Computed values

At the r2SCAN meta-GGA level, Nb15Rh [Pm-3m, No. 221] shows a unit cell volume of 282.7 Å³, a number of formula units Z of 1 and a volume per atom of 17.67 Å³.
At the PET-OMat-S (machine-learned potential) level, BaAuGa3 [I4mm, No. 107] shows a unit cell volume (10 atoms) of 235.4 Å³.
According to DFT (PBEsol), Li2TaNbO6 [C2/c, No. 15] has a cell volume of 477.1 Å³, a number of formula units Z of 4 and a volume per atom of 11.93 Å³.
According to DFT (PBE), HfOs [Pm-3m] has a unit cell volume (2 atoms) of 34.39 Å³.